First-principles data

According to MACE-MPA-0 (machine-learned potential), Ta3SbO10 (Pmm2) has a conventional cell volume (Z = 1) of 199.3 Å³.
According to B3LYP, Ba3AsPO2Se6 (P3m1) has a unit cell volume (13 atoms) of 398.0 Å³.